First-principles data

bcc W(110) deposited on YbSi2(11-20) | r2SCAN+rVV10 | work of separation W_sep 3.75 J m⁻² | smallest cross-interface atomic separation 2.46 Å
Ca2 Ga2 S5 [Pbca, #61] | r2SCAN | phonon mean free path at 50% cumulative lattice thermal conductivity at 300 K (BTE, r2SCAN) 5.4 nm | r2SCAN BTE 4ph share of heat-carrying phonon scattering at T = 300 K 22.5 %
amorphous Sb32As28S40 | r2SCAN with HSE06's shift (remark: a learned potential made the glass) | n(1550 nm) 3.320
Au2 In3 Sr3 [Cmcm, #63] | r2SCAN | DOS(EF) 0.67 per eV per atom
TaB(010) deposited on Nb5B6(010) | r2SCAN+rVV10 | work of separation W_sep 8.20 J m⁻² | smallest cross-interface atomic separation 2.56 Å | work function of TaB minus that of Nb5B6 0.30 eV
Ag5 Pt7 [Pmm2, #25], Zn substitutional on Pt (site 1 of 5), substituted fraction x = 1/21 | r2SCAN+SOC | density of states within about 0.4 eV of the Fermi energy 0.615 states/eV per atom
Ba1 Ca1 O6 Sr1 W1 [P222, #16] | r2SCAN with spin–orbit coupling | spin-orbit-induced spin splitting in the valence band 0.00 meV | conduction-band spin splitting 0.00 meV
Ge2 In3 Pt1 Sc3 [P-62m, #189] | r2SCAN | DOS at EF with SOC 0.59 per eV per atom